With r²SCAN, we obtain for BaSr2CaNi (P4/mmm) a colour CIELAB (L*) of 76, a colour CIELAB (a*) of 1, a colour CIELAB (b*) of -4 and a colour CIELAB (C*) of 4. With r2SCAN+rVV10, we obtain for Sr4SbNTe (Cmcm) a rms displacement at 298 K (Sr, a) of 0.110 Å, a rms displacement at 298 K (Sr, b) of 0.109 Å, a rms displacement at 298 K (Sr, c) of 0.110 Å, a rms displacement at 298 K (Sb, a) of 0.104 Å, a rms displacement at 298 K (Sb, b) of 0.091 Å and a rms displacement at 298 K (Sb, c) of 0.104 Å. With r²SCAN, we obtain for Ba2CdNpO6 (P21/c) an energy of formation of -2.89 eV per atom. With r²SCAN, we obtain for YSc5P6 (C2/m) a field gradient Vzz (Y) of 0.06 ×10²¹ V/m² and a field gradient's asymmetry (Y) of 0.63. With r²SCAN, we obtain for Zr4AsN2S (P-6m2) a permittivity at 633 nm (ε1) of -2.5 and a permittivity at 633 nm (ε2) of 19. With r²SCAN, we obtain for La2Ti2GeO9 (C2/m) (remark: doubtful) a hole mass (harmonic mean over directions) of 3.323 m_e. Calculations on C on the N site in In2AlN3 (Cmc2_1) (site multiplicity 8, Wyckoff letter b, coordinates 0.15, 0.18, 0.6) with HSE06 yield a transition level above valence band (0/-1) of 1.10 eV and a transition level below conduction band (0/-1) of 0.96 eV. With r2SCAN+rVV10, we obtain for Cd2Sn2SbP3 (C2) an electron density of states mass of 0.055 m_e, an effective density of conduction states at 300 K of 3.2e+17 per cm³, a distance to the next conduction band of 1.07 eV, a hole mass of 0.38 m_e, a hole density of states mass of 0.48 m_e and an effective density of valence states at 300 K of 8.2e+18 per cm³. With r2SCAN+rVV10, we obtain for Cs2ScInI6 (Fm-3m) a highest NQR line (I) of 117 MHz. Calculations on CsNaS (P4/nmm) with r2SCAN+rVV10 yield an energy above hull of 0.0 meV/atom, a cohesive energy of 2.99 eV/atom and a density of 3.52 g/cm³. Calculations on Sc3PdGa (Cmcm) with r²SCAN yield a field gradient Vzz (Pd) of 0.55 ×10²¹ V/m², a field gradient's asymmetry (Pd) of 0.67, a quadrupole coupling size (Pd) of 8.79 MHz, a highest NQR line (Pd) of 2.46 MHz, a field gradient Vzz (Ga) of -1.30 ×10²¹ V/m² and a field gradient's asymmetry (Ga) of 0.00. Calculations on Y8NiAl3 (P6_3mc) with r²SCAN (remark: metallic, and in good metals electrons carry most of the heat) yield a bulk over shear modulus of 1.87, a longitudinal sound speed of 4.59 km/s, a transverse sound speed of 2.56 km/s, a mean sound speed of 2.85 km/s, a Debye temperature of 286 K and a minimum lattice thermal conductivity of 0.61 W/(m K). With r²SCAN, we obtain for RbEuO2 (R-3m) a magnetisation of 0.97 T. With r2SCAN+rVV10, we obtain for RbAlS3 (Cc) a calculated least direct gap of 2.83 eV. With r²SCAN, we obtain for CaLaPdSi2 (C2/m) a field gradient Vzz (Ca) of -1.35 ×10²¹ V/m², a field gradient's asymmetry (Ca) of 0.08, a quadrupole coupling size (Ca) of 1.33 MHz, a highest NQR line (Ca) of 0.285 MHz, a field gradient Vzz (La) of -6.97 ×10²¹ V/m² and a field gradient's asymmetry (La) of 0.44. With HSE06, we obtain for the (100) facet of Rb2CrCl4 (rubidium tetrachlorochromate(II)) (I4/mmm) (12.4 Å thin film) (remark: doubtful) a calculated band gap of 0.37 eV.